Computed values

r2SCAN with spin–orbit coupling gives holes in BaLa2Se4 (I-42d) a maximum PF/τ at 300 K of 17 ×10¹⁰ W/(m K² s), a maximum PF/τ at 600 K of 34 ×10¹⁰ W/(m K² s) and a maximum PF/τ at 900 K of 43 ×10¹⁰ W/(m K² s).
HSE06 with spin–orbit coupling gives conduction-band electrons in hexagonal BaAl(BO3)F2 (barium aluminum borate difluoride) (P-62c) a maximum PF/τ at 300 K of 2.8 ×10¹⁰ W/(m K² s), a maximum PF/τ at 600 K of 7.6 ×10¹⁰ W/(m K² s) and a maximum PF/τ at 900 K of 14 ×10¹⁰ W/(m K² s).
r2SCAN with spin–orbit coupling gives conduction-band electrons in orthorhombic ordered CdTe0.75Se0.25 (Pmm2) a maximum PF/τ at 300 K of 1.1 ×10¹⁰ W/(m K² s), a maximum PF/τ at 600 K of 3.1 ×10¹⁰ W/(m K² s) and a maximum PF/τ at 900 K of 5.7 ×10¹⁰ W/(m K² s).
r2SCAN with spin–orbit coupling gives p-type transport in monoclinic LaAl3O6 (C2/c) a maximum PF/τ at 300 K of 8.6 ×10¹⁰ W/(m K² s), a maximum PF/τ at 600 K of 12 ×10¹⁰ W/(m K² s) and a maximum PF/τ at 900 K of 14 ×10¹⁰ W/(m K² s).